Simulation summary

[SevenNet-0+D3(BJ) (machine-learned potential)] HfZrO4 (P21/m): unit cell volume (12 atoms) = 134.8 Å³
[MACE-MPA-0 (machine-learned potential)] orthorhombic Li8SnPbO8 (Amm2): unit cell volume = 406.1 Å³, number of atoms in the cell = 36
[r2SCAN+rVV10] monoclinic Rb2CrU2Se6 (C2/m): unit cell volume = 688.8 Å³, number of formula units Z = 2, volume per atom = 31.31 Å³
[r2SCAN] PbO2 (I4/m): unit cell volume (Z = 8) = 424.3 Å³
[PBE+D3(BJ)] hexagonal WMoSe4 (P-6m2): unit cell volume = 118.6 Å³, number of formula units Z = 1
[SevenNet-l3i5 (machine-learned potential)] BaSr2Zn3O6 (C2): unit cell volume (24 atoms) = 393.8 Å³
[PBE] hexagonal Y2O2S: unit cell volume = 82.97 Å³, number of formula units Z = 1, volume per atom = 16.59 Å³
[r2SCAN] tetragonal CaNi4SbP2 (P4/mmm): unit cell volume (8 atoms) = 118.8 Å³
[optB88-vdW] monoclinic WHf3S5Se3 (Pm): unit cell volume (12 atoms) = 265.2 Å³, volume per atom = 22.10 Å³
[PBE] CaPt(CN)2 (Cmcm): unit cell volume (24 atoms) = 424.6 Å³, volume per atom = 17.69 Å³
[r2SCAN+rVV10] HfTi2Fe6Si3 (Immm): unit cell volume = 278.6 Å³, number of formula units Z = 2
[SG4] hexagonal Zr4GaCdC2 (P-6m2): unit cell volume = 137.8 Å³, number of atoms in the cell = 8, volume per atom = 17.23 Å³
[HSE06] Na4CsI5 (Immm): unit cell volume = 797.1 Å³, number of formula units Z = 2
[r2SCAN] monoclinic InGaF4 (C2/m): unit cell volume = 348.2 Å³, number of formula units Z = 4
[PBEsol] trigonal Zr3Mo2AlN6 (P3m1): unit cell volume (12 atoms) = 128.4 Å³
[r2SCAN+rVV10] monoclinic Pb2ZnO2Br2 (C2/m): unit cell volume = 297.2 Å³, number of atoms in the cell = 14, volume per atom = 21.23 Å³
[SevenNet-l3i5 (machine-learned potential)] δ′-Ti2N (I41/amd): unit cell volume (12 atoms) = 153.1 Å³, volume per atom = 12.76 Å³
[PBEsol] hexagonal ScAlGe (P-62m): unit cell volume (9 atoms) = 157.6 Å³, volume per atom = 17.51 Å³
[r2SCAN] Rb2K2Au4Se3S (Imm2): unit cell volume = 743.2 Å³, number of formula units Z = 2
[r2SCAN] rhombohedral Sr3IrO6 (R-3): unit cell volume (hexagonal axes) = 955.2 Å³, number of formula units Z = 6
[r2SCAN] monoclinic MgRhGa2 (P2_1/c): unit cell volume = 259.8 Å³, number of formula units Z = 4, volume per atom = 16.24 Å³
[revPBE] tetragonal TiNi (P4/nmm): unit cell volume = 55.42 Å³, number of formula units Z = 2, volume per atom = 13.86 Å³
[PET-OMAD-S (machine-learned potential)] hexagonal In3La3TlGa2 (P-6): unit cell volume = 231.6 Å³, number of atoms in the cell = 9
[PBEsol] monoclinic ScNbO4 (C2/c): unit cell volume (24 atoms) = 259.8 Å³